Simulation summary

[PBEsol+DMFT] CuNiPt2 (P-1): largest persistent d-electron local moment in the paramagnet = 0.357 μ_B, max. instantaneous d moment = 1.058 μ_B, quasiparticle mass enhancement = 1.482
[PET-OMAD-S (machine-learned potential)] Y2S2Te (Immm): V/N = 29.1 Å3/atom
[hybrid DFT (HSE06)] Hg2SnS2Te (P3m1): computed energy gap = 0.00 eV
[DFT (r2SCAN)] Na3US4 (P2/c): U–S nearest-neighbor distance = 2.55 Å, Na–S nearest-neighbor distance = 2.79 Å
[DFT (r2SCAN)] Li₅N₃Ni₃ (P6̄2m): net spin moment = 0.00 μB per atom
[DFT (r2SCAN)] Sn2GeRuS4 (Cmc21): volumetric mass density = 4.72 g/cm³, signed distance to the hull of all other phases (positive above) = 38 meV/atom, cohesive energy = 4.04 eV per atom
[r2SCAN+rVV10] As₂Ba₂Ge (P2₁/c), T/K = 300: lattice thermal conductivity (kL) = 1.8 W m⁻¹ K⁻¹, isotope-pure lattice thermal conductivity (LTC) = 1.8 W m⁻¹ K⁻¹, lattice thermal conductivity at a grain size of 100 nm = 1.3 W m⁻¹ K⁻¹, thermal diffusivity of the lattice = 1.4 mm²/s, ρc_v = 1.28 MJ/(m³ K), Cv-weighted anharmonic phonon linewidth as % of frequency = 1.3
[DFT (r2SCAN)] CoFeV₆ (P4/mmm): reflectivity for light of wavelength 450 nm = 63 %, reflectivity for light of wavelength 550 nm = 64 %, reflectivity for light of wavelength 633 nm = 68 %, reflectivity for light of wavelength 650 nm = 67 %
[r2SCAN+U] NaPu2Cl8 (P-1): Pu–Cl nearest-neighbor distance = 2.56 Å, Na–Cl nearest-neighbor distance = 2.67 Å
[r2SCAN+U+rVV10] Cr(NH₃)₂HP₂O₇·3H₂O (P1̄): H–O nearest-neighbor distance = 0.98 Å, N–H nearest-neighbor distance = 1.02 Å, P–O nearest-neighbor distance = 1.50 Å, Cr–O nearest-neighbor distance = 1.95 Å
[DFT (r2SCAN)] AuC₂SnZr₄ (P6̄m2), Pd dopant on an Au site, site fraction 1/4: density of states within about 0.4 eV of the Fermi energy = 0.496 states/eV per atom
[r2SCAN+U] BaMnO₈S₂ (C2/m): hull distance = 19 meV/atom, volumetric mass density = 3.64 g/cm³
[DFT (r2SCAN)] Pd₈TiZn₂ (C2/m): DOS(EF) = 0.56 per eV per atom
[DFT (r2SCAN)] AlCa₂Ga₆ (P3̄m1): second-order elastic constant C11 = 102 GPa, second-order elastic constant C12 = 41.6 GPa, second-order elastic constant C13 = 34.1 GPa, second-order elastic constant C33 = 130 GPa, second-order elastic constant C44 = 32.8 GPa, second-order elastic constant C14 = -7.4 GPa
[DFT (r2SCAN)] MgP₂ (P4₃2₁2): pressure derivative of the band gap = -22.1 meV/GPa, computed volumetric deformation potential of the energy gap = 1.29 eV, computed volume deformation potential of the minimum direct band gap = 1.16 eV, bulk modulus B = 58.2 GPa
[DFT (r2SCAN)] BiIrO₈Sc₂ (Cmmm), T/K = 600: κL along a in a single 100 nm grain = 5.0 W m⁻¹ K⁻¹, single-grain lattice thermal conductivity κl (b axis, 100 nm grain) = 4.2 W m⁻¹ K⁻¹, lattice contribution to the thermal conductivity along c within one grain of size 100 nm = 8.6 W m⁻¹ K⁻¹
[DFT (r2SCAN)] CsF₆HgRb (P3m1): Hg spin moment magnitude (with SOC) = 0.57 μ_B, F spin moment magnitude (with SOC) = 0.23 μ_B
[DFT (r2SCAN)] Ni20Ga3B6 (Fm-3m): reflectivity for light of wavelength 450 nm = 43 %, reflectivity for light of wavelength 550 nm = 54 %, reflectivity for light of wavelength 633 nm = 59 %, reflectivity for light of wavelength 650 nm = 59 %
[r2SCAN+D3(BJ)] CSe₂ (Pa3̄), under 0.5 GPa: V/N = 28.3 Å3/atom
[DFT (PBEsol)] FeIrNbNi (Pmmm), parallel spin alignment: net spin moment = 0.39 μB per atom
[r2SCAN+rVV10 and r2SCAN] MoSeTe (R3m): maximum thickness-shear electromechanical coupling coefficient k² = 3.4 %, highest e31,f under substrate clamping = 0.75 C/m2, energy-harvesting figure of merit FOM_max = 3.3 GPa
[DFT (r2SCAN)] MnN₃U₂ (Immm): ε2^inter(3 eV) = 7.6, ε2^inter(5 eV) = 8.7
[DFT (r2SCAN)] AsGaSZn (R3m): powder SHG coefficient = 26.5 pm/V, maximum second-order NLO coefficient d for co-polarized fundamental and SH waves = 40.9 pm/V, Miller's rule coefficient Δ = 0.079 pm/V
[DFT (PBEsol)] Sc₂TiZn₃ (P4/mmm), (110) surface, 13.7 Å thin film: work function = 3.98 eV